When Pd12Sn3Te (P4/mmm) is calculated with DFT (r2SCAN), the DOS(EF) is 0.31 per eV per atom.

We ran DFT (r2SCAN) on tetragonal MoNi9Zn2 (P4/mmm) and found that its bulk modulus B is 211 GPa.